Simulation summary

Compound	Symmetry	Case	Theory	Remark	Result
PtSiP	P21/c	-	DFT (r2SCAN)	-	total magnetic moment per atom 0.00 Bohr magnetons per atom
TiPN3	Amm2	-	DFT (r2SCAN)	-	mean net atomic charge of Ti from Bader analysis 2.14 e; mean net atomic charge of P from Bader analysis 3.57 e; mean net atomic charge of N from Bader analysis -1.91 e
ordered Zr0.5Ti0.5Nb	P4mm	-	DFT (r2SCAN)	-	total magnetic moment per atom 0.00 Bohr magnetons per atom
AuSnAs (gold tin arsenide)	C2	free holes	HSE06 + SOC	-	S at carrier concentration 1e+18 cm⁻³ and T = 300 K 256 μV/K; S at carrier concentration 1e+19 cm⁻³ and T = 300 K 170 μV/K; S at carrier concentration 1e+20 cm⁻³ and T = 300 K 86 μV/K; S at carrier concentration 1e+21 cm⁻³ and T = 300 K 35 μV/K
film of MgAl2O4(110) on tetragonal BaTiO3(110)	-	-	r2SCAN+rVV10	-	work of separation per unit area 2.73 J m⁻²; shortest nearest-neighbour distance across the interface 1.83 Å; interfacial dipole energy 0.52 eV
PtSTe/MoTe2 bilayer	-	-	HSE06 with r2SCAN's spin-orbit shift	-	computed energy gap of MoTe2 1.367 eV; computed energy gap of PtSTe 1.230 eV
MgFeIrO6 (magnesium iron iridium oxide)	P-31c	-	r2SCAN+U	-	EFG V_zz (Mg) 0.08 ×10²¹ V/m²; asymmetry parameter η of the Mg EFG tensor 0.00; asymmetry parameter η of the Fe EFG tensor 0.00
GeAs2O4	P21/c	v_Ge, defect formation energy minimized over growth conditions	r2SCAN with HSE06 band edges	further charges may be stable	midgap formation energy -0.99 eV
MgCd2ZnSe4 (magnesium cadmium zinc selenide)	I-4	(110)-oriented surface, CdZnSe2-terminated, with Se beneath, from the bulk band edges	hybrid DFT (HSE06)	-	conduction band minimum below the vacuum level 4.33 eV
TlAcW2O8 (thallium actinium tungsten oxide)	C2/c	-	r2SCAN + SOC	-	electronic band gap at the r2SCAN+SOC level 3.91 eV
CoCr3P4O16	Pm	-	r2SCAN+U	-	formation enthalpy -2.31 eV atom⁻¹
Mg30CoSnO32 (magnesium cobalt tin oxide)	P4/mmm	-	r2SCAN+U	-	first-neighbor distance r(Mg–O) 1.95 Å; first-neighbor distance r(Co–O) 1.96 Å; first-neighbor distance r(Sn–O) 2.28 Å
PbFeB2O6	R-3	-	r2SCAN+U	-	EFG V_zz (Pb) -7.74 ×10²¹ V/m²; asymmetry parameter η of the Pb EFG tensor 0.00; EFG V_zz (Fe) -0.61 ×10²¹ V/m²; asymmetry parameter η of the Fe EFG tensor 0.00; EFG V_zz (B) 2.71 ×10²¹ V/m²; asymmetry parameter η of the B EFG tensor 0.00
interface of β-Al0.5Ga1.5O3 with β-Al1.5In0.25Ga0.25O3, pseudomorphic on β-Al1.25In0.5Ga0.25O3(−201)	-	-	a dielectric-dependent hybrid + SOC	-	conduction-band offset (β-Al1.5In0.25Ga0.25O3 minus β-Al0.5Ga1.5O3) 0.683 eV; computed energy gap of β-Al0.5Ga1.5O3 5.28 eV; computed energy gap of β-Al1.5In0.25Ga0.25O3 6.17 eV
amorphous SiBOxNy (Si:B = 76:24, O:N = 60:40)	-	-	r2SCAN+rVV10	a learned potential made the glass	harmonic c_V at 500 K 1.01 kJ/(kg K); harmonic c_V at 600 K 1.09 kJ/(kg K)
film of hexagonal CdS(10-10) on CaMg2As2(10-11)	-	-	r2SCAN+rVV10	-	work of separation per unit area 0.72 J m⁻²; shortest nearest-neighbour distance across the interface 2.43 Å; interfacial dipole energy 1.65 eV
Sr2Mn2P2N	C2/m	-	DFT (r2SCAN)	-	single-crystal elastic constant C46 4.1 GPa
K2GeSi6O15	Cc	-	r2SCAN shifted to the HSE06 gap	-	threshold energy for direct absorption of 1 per micrometer 7.31 eV; computed energy difference ΔE (absorption onset minus band gap) 0.79 eV; threshold energy for direct absorption of 10 per micrometer 8.34 eV; absorption coefficient at 589 nm from direct transitions 0.00 per μm; ideal PCE at 0.5 μm absorber thickness (direct transitions only) 0.0 %
ordered In0.5Ga0.5S	P21/m	(010)-oriented surface, film thickness 11.0 Å	TASK	-	conduction band minimum below the vacuum level 2.87 eV
NaCrSe2 (sodium chromium selenide)	R-3m	-	PBEsol+DMFT	-	long-time d-shell moment in the paramagnet (maximum over sites) 3.202 μ_B; instantaneous d-shell moment (maximum over sites) 3.398 μ_B
Fe2AsP3	Pm	-	DFT (r2SCAN)	signs depend on the cell's orientation	electronic EO coefficient r11^el -1.00 pm/V; electronic EO coefficient r21^el -0.19 pm/V; electronic EO coefficient r31^el -0.23 pm/V; electronic EO coefficient r13^el -0.30 pm/V; electronic EO coefficient r33^el -0.09 pm/V; electronic EO coefficient r62^el -0.18 pm/V
Zr6RhN	P-1	-	DFT (r2SCAN)	-	unscreened Drude plasma energy 2.65 eV; lowest bare plasma energy over all polarisations 2.21 eV; lowest plasmon energy 15.40 eV; solar-weighted absorptance of an optically thick sample 42 %; luminous transmittance of a 10 nm thick film 21 %; width of the hyperbolic region 0.00 eV
Fe5Ge2 (iron germanide)	C2/m	-	DFT (r2SCAN)	-	worst-axis resistivity scaling figure of merit ρ_0 × λ 13.8 ×10⁻¹⁶ Ω m²; charge-current spin polarization P_j 58 %
CsCl-type CuSc	-	-	DFT (r2SCAN)	-	mean vibrational wavenumber of the Sc sublattice 188 cm-1; mean vibrational wavenumber of the Cu sublattice 104 cm-1
Sn3P2Se6	P-3	-	r2SCAN+rVV10	-	number of 5s electrons per tin atom in filled states 1.9; occupied Sn 5s band centre relative to E_F -6.74 eV; number of 5p electrons per tin atom in filled states 1.7; number of 3p electrons per phosphorus atom in filled states 3.0; number of 4p electrons per selenium atom in filled states 4.4; occupied Se 4p band centre relative to E_F -4.03 eV
Chevrel-phase Mo6SnS8	-	-	DFT (r2SCAN)	-	formation enthalpy -0.75 eV atom⁻¹
BaSb2F12	P-1	-	GW (G0W0@r2SCAN)	-	computed minimum direct band gap 9.89 eV; quasiparticle weight at the valence band maximum 0.80; quasi-particle pole strength at the conduction band bottom 0.87; computed band gap in the presence of spin-orbit coupling 9.89 eV; computed minimum vertical band gap in the presence of SOC 9.89 eV
CeCr4Al8	I4/mmm	-	DFT (r2SCAN)	-	total magnetic moment per atom 0.00 Bohr magnetons per atom
SrLu2O4 (strontium lutetium oxide)	Cmcm	-	DFT (r2SCAN)	-	formation enthalpy -3.60 eV atom⁻¹
MgTe (magnesium telluride)	R-3m	freestanding sheet, 1L	HSE06+D3	-	cleavage energy E_cl 0.16 J m⁻²
Fe7O2F14	P-1	-	r2SCAN+U	-	EFG V_zz (O) -2.82 ×10²¹ V/m²; asymmetry parameter η of the O EFG tensor 0.76; modulus of the oxygen nuclear quadrupole coupling e²Qq/h 1.74 MHz; frequency of the uppermost O NQR line 0.480 MHz
KOH·4H2O	P21/c	-	r2SCAN+rVV10	-	avg. on-site spring constant k of K 41 N/m; avg. on-site spring constant k of O 477 N/m; avg. on-site spring constant k of H 248 N/m